{"compound": "PdAg₄Zn₁₅", "space_group": "P4/mmm", "method": "DFT (r2SCAN)", "imaginary part of the interband dielectric function at 3 eV": 8.9, "imaginary part of the interband dielectric function at 5 eV": 3.4}